| formula | space group | functional | remark | net moment per formula unit [μB] |
|---|---|---|---|---|
| KP | P212121 | r2SCAN+rVV10 | - | 0.00 |
| RaB2O4 | Pbcn | r2SCAN+rVV10 | - | 0.00 |
| Sr2Cu2CoO2Se2 | I4/mmm | HSE06 | other calculations of this phase find no net moment | 2.99 |
| NaSnCl3 | Pna21 | r2SCAN+rVV10 | - | 0.00 |
| CuAlSnSe4 | I-4 | HSE06 | - | 0.00 |
| FeRh5Ni2 | I4/mmm | r2SCAN | - | 7.10 |
| LaI3 | P-62m | r2SCAN | - | 0.00 |
| MnPd2Ga | Fm-3m | optB86b-vdW | another spin order may be lower | 4.03 |
| NbAs2S2 | P-3m1 | r2SCAN+D3 | - | 0.00 |
| Au2Zr5N4 | P63/mmc | r2SCAN | - | 0.00 |
| orthorhombic NdFeO3 | - | r2SCAN | 4f moments left out | 0.00 |
| Cu2CoO4 | C2/m | r2SCAN | - | 3.00 |